| Compound | Space group | Theory | Result |
|---|---|---|---|
| Y4NiTe2Se | P2/m | r2SCAN+rVV10 | average Y Bader charge 1.65 e; average Ni Bader charge -2.21 e; average Te Bader charge -1.42 e; average Se Bader charge -1.56 e |
| LaPtGeSi2 | I4mm | r2SCAN | average La Bader charge 1.60 e; average Pt Bader charge -1.81 e; average Ge Bader charge -0.48 e; average Si Bader charge 0.35 e |
| HfTe3 | Cmcm | r2SCAN+rVV10 | average Hf Bader charge 1.76 e; average Te Bader charge -0.59 e |
| La5InTe8 | I-4 | r2SCAN+rVV10 | average La Bader charge 1.71 e; average In Bader charge 0.53 e; average Te Bader charge -1.13 e |
| Fe2GeP | P21/c | r2SCAN | average Fe Bader charge 0.28 e; average Ge Bader charge -0.04 e; average P Bader charge -0.52 e |
| MgZnMn4S8 | I-4m2 | r2SCAN | average Mg Bader charge 1.67 e; average Zn Bader charge 0.97 e; average Mn Bader charge 1.36 e; average S Bader charge -1.01 e |
| MnCuAs | Pnma | r2SCAN | average Mn Bader charge 0.94 e; average Cu Bader charge 0.11 e; average As Bader charge -1.05 e |
| Y2MgMnO6 | C2/m | r2SCAN+U | average Y Bader charge 2.24 e; average Mg Bader charge 1.75 e; average Mn Bader charge 2.01 e; average O Bader charge -1.37 e |
| CsRb2K2ReO6 | C2/m | r2SCAN | average Cs Bader charge 0.83 e; average Rb Bader charge 0.83 e; average K Bader charge 0.84 e; average Re Bader charge 3.07 e; average O Bader charge -1.21 e |
| Fe6CoRu | R-3m | r2SCAN | average Fe Bader charge 0.16 e; average Co Bader charge -0.24 e; average Ru Bader charge -0.70 e |
| V4Al5 | I4/mmm | r2SCAN | average V Bader charge 0.22 e; average Al Bader charge -0.17 e |
| SrPb2MnBr8 | P2/m | r2SCAN+U+rVV10 | average Sr Bader charge 1.60 e; average Pb Bader charge 1.22 e; average Mn Bader charge 1.38 e; average Br Bader charge -0.68 e |